At the r²SCAN level, dimagnesium tricarbide (Mg2C3) (space group #12) shows a cell volume of 108.4 Å³ and a number of formula units Z of 2.